DFT results

Task: estimate the HSE06 result for Hf<sub>5</sub>Cu in #123.
Answer: cell volume V (Z = 1) 125.9 Å³

Q: What does SOGGA11 give for Zn<sub>2</sub>In<sub>2</sub>GaGe in #1?
A: The unit cell volume is 127.1 Å³, the number of formula units Z is 1 and the volume per atom is 21.18 Å³.

Q: What does r2SCAN+rVV10 give for Li2PdCl6 in P-31m?
A: The conventional cell volume is 176.5 Å³, the number of atoms in the cell is 9 and the volume per atom is 19.61 Å³.

Task: estimate the PBEsol result for B2 RuSi.
Answer: unit-cell volume 24.65 Å³ and number of atoms in the cell 2

Task: estimate the r2SCAN+rVV10 result for YBi<sub>3</sub>S<sub>6</sub> in #166.
Answer: unit cell volume (hexagonal axes, Z = 6) 1561 Å³

Task: estimate the SevenNet-0+D3(BJ) (machine-learned potential) result for AgInAsCl in #24 (remark: doubtful: it relaxed to a cell whose proportions differ from the given one's by over 8%).
Answer: cell volume (16 atoms) 438.9 Å³

Q: What does r²SCAN give for ordered ZnS<sub>0.5</sub>Se<sub>0.25</sub>Te<sub>0.25</sub> in #121?
A: The unit-cell volume is 359.0 Å³, the number of atoms in the cell is 16 and the volume per atom is 22.44 Å³.

Q: What does PBEsol give for Au<sub>2</sub>Cu<sub>2</sub>SnBi in #63?
A: The cell volume V is 449.0 Å³ and the number of atoms in the cell is 24.

Task: estimate the vdW-DF-cx result for ZrO2 in P42/nmc.
Answer: unit-cell volume 67.36 Å³ and number of atoms in the cell 6

Q: What does r²SCAN give for YPt<sub>3</sub>Ge in #99?
A: The volume of the unit cell (5 atoms) is 93.20 Å³ and the volume per atom is 18.64 Å³.

Task: estimate the BEEF-vdW result for Sr2AuO2Br in R-3m.
Answer: unit cell volume (hexagonal axes) 440.0 Å³, number of formula units Z 3 and volume per atom 24.45 Å³

Task: estimate the optB88-vdW result for CoVSi<sub>2</sub> in #47.
Answer: volume of the conventional unit cell (4 atoms) 48.33 Å³

Q: What does r2SCAN0 give for tetragonal Na<sub>3</sub>SbS<sub>4</sub>?
A: The unit-cell volume (16 atoms) is 371.4 Å³.

Task: estimate the r2SCAN+rVV10 result for BiSnCl<sub>5</sub> in #2.
Answer: cell volume V (14 atoms) 360.2 Å³

Task: estimate the PBEsol result for fcc Zn.
Answer: unit cell volume 56.56 Å³ and number of atoms in the cell 4

Task: estimate the PBEsol result for BaAg2SiS3Se in P21.
Answer: cell volume V (16 atoms) 366.9 Å³